Simulation summary

[r2SCAN with the coupling to phonons] ZrCu2Al5 (space group I4/mmm, no. 139): r2SCAN electronic specific heat coefficient γ, including any spin-orbit correction = 5.69 mJ/(mol K²)